When Pd2Al3 (P63/mmc) is calculated with MS0, the atomic volume is 16.8 Å3/atom.

We ran HSE06 on monoclinic Co$_{2}$Ti$_{3}$Ge$_{4}$ (C2/m) and found that its atomic volume is 14.4 Å3/atom.

We ran SevenNet-l3i5 (machine-learned potential) on TiVC2 (P63/mmc) and found that its atomic volume is 9.6 Å3/atom.

When monoclinic K$_{2}$PaCl$_{4}$F$_{2}$ (C2/m) is calculated with r2SCAN+rVV10, the atomic volume is 24.9 Å3/atom.